Calculated properties

Calculations on K3CeY3Te8 [R-3m] with r²SCAN+rVV10 yield a number of electrons in occupied 3p states per K atom of 6.0, a centre of gravity of the occupied K 3p states with respect to the top of the valence band of -13.63 eV, a number of electrons in occupied 5d states per Ce atom of 2.1, a number of electrons in occupied 4f states per Ce atom of 1.1, a centre of gravity of the occupied Ce 4f states with respect to the top of the valence band of -0.57 eV and a number of electrons in occupied 4d states per Y atom of 1.8.

Calculations on CoP2O7 [P21] with r²SCAN+U yield a number of electrons in occupied 3d states per Co atom of 6.7, a number of electrons in occupied 3p states per P atom of 1.0 and a number of electrons in occupied 2p states per O atom of 5.0.

With r2SCAN, we obtain for CuAlTeS [I2_12_12_1, no. 24] a number of electrons in occupied 3d states per Cu atom of 9.8, a centre of gravity of the occupied Cu 3d states with respect to the top of the valence band of -1.81 eV, a number of electrons in occupied 3p states per Al atom of 1.7, a number of electrons in occupied 5s states per Te atom of 1.7, a centre of gravity of the occupied Te 5s states with respect to the top of the valence band of -11.61 eV and a number of electrons in occupied 5p states per Te atom of 4.6.

Calculations on CaAg8Al4 [I4/mmm] with r2SCAN yield a number of electrons in occupied 4d states per Ag atom of 9.8, an occupied Ag 4d band center relative to the Fermi level of -5.37 eV, a number of electrons in occupied 3p states per Al atom of 2.8 and an occupied Al 3p band center relative to the Fermi level of -3.45 eV.